At the PET-MAD-S 1.6 (machine-learned potential) level, Be2Hg3SSe4 (space group I-4m2) shows a cell volume V of 467.0 Å³ and a number of formula units Z of 2. According to r²SCAN+U, Fe7InO28P8 (space group P1, no. 1) has a cell volume V (Z = 1) of 502.5 Å³ and a volume per atom of 11.42 Å³. According to r²SCAN, CMoNbRu (space group P-6m2, no. 187) has a cell volume V of 106.5 Å³ and a number of formula units Z of 2. According to r²SCAN+rVV10, Cu4Al4Si7Se18 (space group C2) has a cell volume V of 1561 Å³ and a number of formula units Z of 2. According to BEEF-vdW, Nb2Fe2In (space group P4/mbm) has a cell volume V (Z = 2) of 156.3 Å³. At the SevenNet-0 (machine-learned potential) level, Al2MnNi (space group P4/mmm, no. 123) shows a cell volume V (Z = 1) of 50.21 Å³. According to r²SCAN, BaPbF6 (space group R-3) has a cell volume V (hexagonal axes) of 361.0 Å³ and a number of atoms in the cell of 24. According to r²SCAN+D3(BJ), SSe3Sn2 (space group P3m1, no. 156) has a cell volume V of 305.2 Å³ and a number of formula units Z of 2. At the PET-MAD-S 1.6 (machine-learned potential) level, AuCu3Sn4 (space group Pmma) shows a cell volume V of 318.1 Å³ and a number of formula units Z of 2. According to GGA-PBE, O6SScTi (space group P312, no. 149) has a cell volume V (9 atoms) of 94.44 Å³ and a volume per atom of 10.49 Å³. According to MS2, H3INa4 (space group Pm-3m, no. 221) has a cell volume V (Z = 1) of 178.4 Å³. According to GGA-PBEsol, M-YTaO4 (space group C2/c) has a cell volume V (Z = 4) of 289.9 Å³. According to r²SCAN+rVV10, Bi2TaTi (space group C2/m, no. 12) has a cell volume V (Z = 40) of 3560 Å³ and a volume per atom of 22.25 Å³. According to r²SCAN+rVV10, Ag2CdS4Si (space group Pc, no. 7) has a cell volume V of 351.2 Å³ and a number of formula units Z of 2. According to GGA-PBE, hcp Tl has a cell volume V (2 atoms) of 63.01 Å³ and a volume per atom of 31.50 Å³. According to r²SCAN, MgMnVS4 (space group Imm2) has a cell volume V of 537.0 Å³ and a number of atoms in the cell of 28.